DFT results

Formula	Symmetry	Method	Result
rhombohedral AcBiCd2O6	R3, #146	r2SCAN meta-GGA	unit cell volume (hexagonal axes) 460.3 Å³; number of atoms in the cell 30
Y2MgCo5Ni4	R3m	DFT (PBEsol)	unit cell volume (hexagonal axes) 482.8 Å³; number of formula units Z 3; volume per atom 13.41 Å³
La2Rh4Bi3Sb	P-4m2	r2SCAN meta-GGA	unit cell volume (Z = 1) 231.7 Å³
monoclinic Mn2O8SnSr2	C2/m, #12	r2SCAN+U	unit cell volume 347.6 Å³; number of atoms in the cell 26; volume per atom 13.37 Å³
tetragonal As4SiSnZn2	I-4, #82	MACE-MPA-0 (machine-learned potential)	unit cell volume 387.3 Å³; number of formula units Z 2; volume per atom 24.21 Å³
monoclinic CdK2Te4Zn2	C2/m, #12	r2SCAN+rVV10	unit cell volume 557.6 Å³; number of formula units Z 2
hexagonal BiInNi3	P-6m2, #187	PET-OMat-S (machine-learned potential)	unit cell volume (Z = 1) 83.49 Å³; volume per atom 16.70 Å³
tetragonal AlGeRu4Zn2	P4/mmm, #123	r2SCAN meta-GGA	unit cell volume (Z = 1) 106.6 Å³; volume per atom 13.33 Å³